Computed values

| Crystal | Space group | Theory | Formation energy [eV/atom] |
|---|---|---|---|
| CaScCu2Al2 | P-3m1 | LAK | -0.33 |